Task: estimate the PBEsol result for L12 Pt₃Ni (remark: the magnetic order is undecided).
Answer: net moment 1.01 μB/formula unit